Calculated properties

formula  symmetry  theory  sizes of the largest moments within atomic spheres (Cu) [μB]
AgCuF3  No. 15  HSE06  0.82